At the DFT-r2SCAN level, Ag4 Cu1 Mg3 (I4/mmm) shows a B0 of 80 GPa.

According to DFT-r2SCAN, Ga8 Ir1 Sc2 (P4/mmm) has a B0 of 96 GPa.

According to DFT-r2SCAN, Co4 Ge2 V1 (R-3m) has a B0 of 166 GPa.

At the PET-MAD-S 1.6 (machine-learned potential) level, Al3 Ga1 In1 N5 (R3m) shows a B0 of 182 GPa.

At the EAM (force field) level, Co1 Ni4 Pd2 (R3m) shows a B0 of 154 GPa.

According to DFT-r2SCAN, Zr4IrAl (I422) has a B0 of 128 GPa.

According to DFT-PBEsol, Cu1 Ge4 Hf2 (Cmcm) has a B0 of 130 GPa.

According to SevenNet-0 (machine-learned potential), C3 Hf3 Mo2 N2 (I4/mmm) has a B0 of 249 GPa.

When CaCO3 (R-3c) is measured, the bulk modulus is 69 GPa (calcite, 298 K). At the RPBE, Reuss's bound, as under hydrostatic pressure level, calcite (calcium carbonate) shows a B0 of 62 GPa.

At the DFT-r2SCAN level, Co1 Ga12 Y4 (Im-3m) shows a B0 of 87 GPa.

According to DFT-PBEsol, Nb1 W5 (C2/m) has a B0 of 299 GPa.

According to DFT-r2SCAN, Al2 Mo1 W5 (P-4m2) has a B0 of 262 GPa.